First-principles data

Formula	Space group	System	Theory	Volume [Å³ per atom]
rhombohedral Hg2Li2PSb	R3m	-1% [1-100] uniaxial strain	PET-MAD-S 1.6 (machine-learned potential)	22.0
tetragonal Y-Ru-Zn compound Y3RuZn2	P4/mmm	-	BEEF-vdW	22.0
rhombohedral Ca-Pd-Sn compound CaPd2Sn	R-3m	+3% [1-100] uniaxial strain	hybrid DFT (HSE06)	21.6
hexagonal tantalum niobium vanadium nitride Ta4NbVN6	P-6	-	DFT (r2SCAN)	11.0
NiAs-type barium oxide	P63/mmc	-2.4% [1-100] uniaxial strain	WC	20.0
hexagonal Nb-Al compound NbAl2	P6/mmm	-	DFT (r2SCAN)	16.2
rhombohedral CdSe4TeZn4	R3m	-	DFT (PBEsol)	24.5
orthorhombic C4NbScTiZr	Imma	-	DFT (PBEsol)	11.4